First-principles data

PbBi2S4 in Pnma was studied in r2SCAN+rVV10, where its m*h,∥c equals 0.38 m_e, its b-axis hole effective mass equals 0.82 m_e and its hole effective mass along the a axis equals 1.9 m_e. Within DFT-r2SCAN, MnFe3Al2 in Cmmm is found to have a mean atoms-in-molecules (AIM) charge on Mn of -0.21 e, a mean atoms-in-molecules (AIM) charge on Fe of -0.64 e and a mean atoms-in-molecules (AIM) charge on Al of 1.06 e.